crystal	space group	method	result
Ru2CoIrSi8	R-3m	DFT-PBEsol	conventional cell volume (hexagonal axes) 520.8 Å³; number of atoms in the cell 36; volume per atom 14.47 Å³
GaTaO4	P21212	DFT-r2SCAN	unit cell volume (12 atoms) 128.9 Å³
alpha-LiAlO2	-	SCAN	cell volume (hexagonal axes, 12 atoms) 95.28 Å³; volume per atom 7.940 Å³
tetragonal copper silver iodide CuAgI2	P-4m2, no. 115	PET-OMAD-S (machine-learned potential)	cell volume 119.4 Å³; number of formula units Z 1
orthorhombic Ba2Y2Te3SeH2	Fmmm, no. 69	DFT-r2SCAN	cell volume 1208 Å³; number of atoms in the cell 40; volume per atom 30.19 Å³
epsilon-Fe	-	CHGNet 0.3.0 (machine-learned potential)	cell volume 20.36 Å³; number of atoms in the cell 2
RbBr7	R-3m	r²SCAN+rVV10	unit cell volume (hexagonal axes) 850.8 Å³; number of formula units Z 3
rhombohedral ZnAl4As4Se	R3m, no. 160	DFT-r2SCAN	cell volume (hexagonal axes, 30 atoms) 685.9 Å³
cubic Ho-Pt compound HoPt2	Fd-3m, no. 227	HSE06+D3	unit-cell volume (24 atoms) 421.0 Å³
SrPtNi	Imma	r²SCAN+rVV10	cell volume 215.8 Å³; number of formula units Z 4
orthorhombic Mn3Se2S	Pmmn, no. 59	r²SCAN+rVV10	volume of the conventional unit cell 445.0 Å³; number of atoms in the cell 24
hexagonal hafnium tantalum silicide Hf3Ta2Si3	P63/mcm, no. 193	DFT-r2SCAN	unit-cell volume (Z = 2) 277.0 Å³
monoclinic cesium rubidium thallium bromide Cs2RbTl3Br6	C2/m, no. 12	r²SCAN+rVV10	cell volume (24 atoms) 963.1 Å³
orthorhombic gadolinium iron oxide GdFeO3	Pnma, no. 62	BLYP	unit-cell volume (Z = 4) 242.0 Å³; volume per atom 12.10 Å³
cubic potassium platinum hydride K2PtH6	Fm-3m, no. 225	DFT-PBE	unit-cell volume (Z = 4) 556.2 Å³
tetragonal Sc-Mg-Pt compound ScMg2Pt9	P4/mmm, no. 123	DFT-r2SCAN	unit-cell volume (12 atoms) 184.2 Å³; volume per atom 15.35 Å³